Crystal, Symmetry, Theory, Remark, Net moment per formula unit [μB]
monoclinic CsZr2Se4, P2/m, r2SCAN+rVV10, -, 0.00
tetragonal LiAgF5, P4/n, r²SCAN, -, 0.00
trigonal KCoAu3C6N6, P312, vdW-DF2, "doubtful: the run may have ended in a false, metastable or unconverged electronic or spin state", 1.00
monoclinic Sr3FeCu2O6, C2/m, LDA+SOC, another spin order may be lower, 3.30
monoclinic BaMg3Pb9, C2/m, r²SCAN, -, 0.00
Ba15MgSn8O32, Cm, r2SCANh, -, 0.00
tetragonal MnAg2AuS4, I-42m, PBEsol, another spin order may be lower, 1.95
Zn2V2O7, P-31m, r2SCAN+rVV10, -, 0.00
tetragonal U2OsC2, I4/mmm, PBE, -, 0.00
cubic NaAgTe, F-43m, HSEsol, -, 0.00
monoclinic NaMoOF2, C2/c, r²SCAN, -, 0.00
rhombohedral AgFeO3, R-3, r2SCAN+U, -, 3.0
La4Ti2MgZnN2, I4/mmm, PBEsol+SOC, another spin order may be lower, 2.5
rhombohedral Ge7Se6Br2, R3m, r2SCAN+rVV10, -, 0.00
monoclinic Lu4Nb3SbO16, C2, r²SCAN, -, 0.00
rhombohedral Co3Ag3Sn2, R3m, LDA, another spin order may be lower, 3.48
rhombohedral NaLaSe2, R-3m, r2SCAN+rVV10, -, 0.00
Ca8Y7Bi8GaSe32, Cm, r²SCAN, -, 0.00
Cu2PSe4, I-42m, r²SCAN, -, 0.00
orthorhombic KBaAlH6, Pnma, r²SCAN, -, 0.00
cubic Gd3Te4, I-43d, r²SCAN, the magnetic order is undecided, 0.00
tetragonal NiIr4Ga3, I4/mmm, r²SCAN, the magnetic order is undecided, 1.7
tetragonal Cs2NbBr2Cl4, I4/mmm, r2SCAN+rVV10, -, 1.00
tetragonal Mn3NiH, P-4m2, r²SCAN, -, 0.00